Simulation summary

C14H19NO3 [P21] by r²SCAN+rVV10 => cell volume V 633.4 Å³, number of atoms in the cell 74
GeTeS [P21/c] by r2SCAN meta-GGA => cell volume V (Z = 16) 1506 Å³
MgNi6Ga [P4/mmm] by DFT (PBEsol) => cell volume V 90.48 Å³, number of atoms in the cell 8, volume per atom 11.31 Å³
Pb3STe2 [I4/mmm] by DFT (PBE) => cell volume V (12 atoms) 391.2 Å³, volume per atom 32.60 Å³
KAgCu2Br4 [I222] by SCAN => cell volume V 447.1 Å³, number of atoms in the cell 16
BaAlAsO3F2 [P-62c] by SevenNet-l3i5 (machine-learned potential) => cell volume V 233.6 Å³, number of atoms in the cell 16, volume per atom 14.60 Å³
KAgO [I4/mmm] by PET-OMAD-S+D3(BJ) (machine-learned potential) => cell volume V 489.5 Å³, number of atoms in the cell 24
NaBa3S3Br [R3m] by vdW-DF-cx => cell volume V (hexagonal axes) 795.4 Å³, number of formula units Z 3
Bi2Ge2O7 [C2/m] by DFT-LDA => cell volume V (Z = 2) 310.4 Å³
beta-RuP4 [P-1] by DFT (PBEsol) => cell volume V (15 atoms) 229.8 Å³
CuPt-ordered InGaP2 [R3m] by DFT (PBEsol) => cell volume V (hexagonal axes) 272.5 Å³, number of formula units Z 3
cuprite (Cu2O) by LDA+U => cell volume V 73.96 Å³, number of atoms in the cell 6, volume per atom 12.33 Å³
BaCaF4 [Cmc21] by r2SCAN meta-GGA => cell volume V 422.5 Å³, number of atoms in the cell 24, volume per atom 17.60 Å³
Nb3VTe6 [P6322] by r²SCAN+rVV10 => cell volume V (Z = 2) 493.8 Å³, volume per atom 24.69 Å³
Mn2SiC [P63/mmc] by r2SCAN meta-GGA => cell volume V 84.72 Å³, number of atoms in the cell 8
Hg2Sn2AsSb3 [Cm] by SevenNet-l3i5 (machine-learned potential) => cell volume V 1111 Å³, number of formula units Z 4
sphalerite-type CdTe by PBE+D3(BJ) => cell volume V (8 atoms) 273.3 Å³
Sc2O2Se [I4/mmm] by r2SCAN meta-GGA => cell volume V (10 atoms) 147.6 Å³
BaAuGe3 [I4mm] by vdW-DF3-opt2 => cell volume V 227.2 Å³, number of formula units Z 2
Sc2Ti2N3 [C2/m] by r2SCAN meta-GGA => cell volume V 167.9 Å³, number of atoms in the cell 14
Ru2GaBi [P21] by PET-OMat-S (machine-learned potential) => cell volume V 136.6 Å³, number of atoms in the cell 8
CaC2-II by PET-OMat-S (machine-learned potential) => cell volume V (Z = 4) 194.8 Å³
NaNiTi2F11 [C2/m] by PBE+U => cell volume V 390.0 Å³, number of formula units Z 2
cubic SrF2 [Fm-3m] by DFT (PBEsol) => cell volume V 191.5 Å³, number of formula units Z 4
Bi5Ru2O12 [C2/m] by r2SCAN meta-GGA => cell volume V 547.2 Å³, number of atoms in the cell 38
Cu3O2 [R-3m] by r2SCAN meta-GGA => cell volume V (hexagonal axes) 188.2 Å³, number of atoms in the cell 15
Rh2AlZn [P4/mmm] by DFT-LDA => cell volume V 51.29 Å³, number of formula units Z 1
Nb5GaSn2 [I4/mcm] by r2SCAN meta-GGA => cell volume V 587.2 Å³, number of formula units Z 4
WMoCuAl5 [P4/mmm] by PW91 => cell volume V (Z = 1) 118.5 Å³, volume per atom 14.81 Å³
wurtzite CdO [P63mc] by SCAN+rVV10 => cell volume V 64.90 Å³, number of atoms in the cell 4, volume per atom 16.23 Å³
rock-salt LaSb [Fm-3m] by r2SCAN meta-GGA => cell volume V 282.3 Å³, number of atoms in the cell 8
NaYS2 [P-3m1] by PET-OMAD-S (machine-learned potential) => cell volume V 90.35 Å³, number of formula units Z 1